First-principles data

## Ag4In3Sb (space group Cmmm)
DFT-r2SCAN results
unit-cell volume (16 atoms): 368.6 Å³
volume per atom: 23.04 Å³

## In31SbO48 (space group R3)
r2SCANh results
conventional cell volume (hexagonal axes): 3046 Å³
number of formula units Z: 3
volume per atom: 12.69 Å³

## K2Ca2AsP (space group P-4m2)
r2SCAN+D3(BJ) results
cell volume: 186.6 Å³
number of formula units Z: 1
volume per atom: 31.09 Å³

## MgCd2ZnTe4 (space group R3m)
SCAN+rVV10 results
conventional cell volume (hexagonal axes, 24 atoms): 778.9 Å³
volume per atom: 32.45 Å³

## Ba2TiBiSe6 (space group R-3)
DFT-PBEsol results
volume of the conventional unit cell (hexagonal axes): 844.2 Å³
number of formula units Z: 3
volume per atom: 28.14 Å³

## Cu3P2 (space group P-4m2)
DFT-r2SCAN results
cell volume V (5 atoms): 68.66 Å³

## TiNbAlC (space group P-3m1)
DFT-PBEsol results
cell volume (Z = 2): 112.0 Å³
volume per atom: 14.00 Å³

## cryolite-type K3YF6 (space group P21/c)
BEEF-vdW results
unit cell volume: 400.6 Å³
number of formula units Z: 2
volume per atom: 20.03 Å³

## K4Ba3V4O15 (space group R-3m)
r2SCAN+U results
conventional cell volume (hexagonal axes, Z = 3): 1547 Å³
volume per atom: 19.83 Å³

## ScTi3Co16Au4 (space group P-43m)
DFT-PBEsol results
volume of the unit cell (Z = 1): 298.4 Å³

## Zr3Ir2CuAl3 (space group P-62m)
DFT-r2SCAN results
unit cell volume: 153.8 Å³
number of formula units Z: 1
volume per atom: 17.09 Å³

## Mg3CdO4 (space group Pmm2)
PET-OMat-S (machine-learned potential) results
unit cell volume: 101.5 Å³
number of formula units Z: 1

## YIn2AlN4 (space group I-4m2)
PET-OMAD-S (machine-learned potential) results
conventional cell volume (16 atoms): 194.3 Å³
volume per atom: 12.14 Å³

## CaAu5 (space group F-43m)
PET-MAD-S 1.6 (machine-learned potential) results
volume of the unit cell: 477.6 Å³
number of formula units Z: 4

## NbSn2 (space group Fddd)
DFT-PBE results
conventional cell volume: 1095 Å³
number of atoms in the cell: 48

## RhAsS (space group P213)
r2SCAN+D3(BJ)-ATM results
unit cell volume (12 atoms): 194.0 Å³
volume per atom: 16.17 Å³

## Cs2SnCl2I2 (space group I4/mmm)
PET-OMAD-S (machine-learned potential) results
conventional cell volume (14 atoms): 575.0 Å³

## ordered Si0.5Sn0.5 (space group P63/mmc)
DFT-PBEsol results
unit cell volume (4 atoms): 87.54 Å³

## Mg4SnGe11Se24 (space group P312)
DFT-r2SCAN results
conventional cell volume: 1009 Å³
number of formula units Z: 1

## NbCoIrGa (space group I-4m2)
DFT-r2SCAN results
unit cell volume: 111.8 Å³
number of formula units Z: 2

## Lu2SbSe3I3 (space group Cm)
rev-vdW-DF2 results
unit cell volume (Z = 2): 610.9 Å³

## HgZn5S4Se2 (space group P3m1)
DFT-r2SCAN results
unit cell volume (Z = 1): 259.1 Å³
volume per atom: 21.59 Å³

## Cu4TiSe4 (space group P-43m)
DFT-r2SCAN results
volume of the conventional unit cell: 176.9 Å³
number of formula units Z: 1

## Ag2Ga2S3O (space group C2)
DFT-HSE06 results
conventional cell volume (16 atoms): 313.4 Å³

## Zn15Hf16TiO48 (space group P1)
DFT-r2SCAN results
volume of the unit cell (80 atoms): 940.8 Å³

## Nb2AgF12 (space group P-1)
rev-vdW-DF2 results
unit-cell volume (Z = 1): 219.2 Å³
volume per atom: 14.61 Å³

## GdAgS2 (space group I41md)
DFT-PBEsol results
conventional cell volume: 343.3 Å³
number of formula units Z: 4

## Mg2Zr2Ga (space group I4/mmm)
DFT-PBEsol results
conventional cell volume (10 atoms): 204.5 Å³

## Ba3Ta2O7 (space group Cmmm)
r2SCAN+rVV10 results
volume of the conventional unit cell: 439.0 Å³
number of formula units Z: 2

## BaSrAu3 (space group Cmcm)
DFT-r2SCAN results
conventional cell volume (20 atoms): 579.4 Å³

## ordered ZnS0.5Se0.5 (space group P3m1)
DFT-PBEsol results
unit-cell volume: 332.7 Å³
number of atoms in the cell: 16

## LiRuCl6 (space group R-3)
DFT-HSE06 results
remark: not the ground state
volume of the conventional unit cell (hexagonal axes): 567.7 Å³
number of formula units Z: 3
volume per atom: 23.65 Å³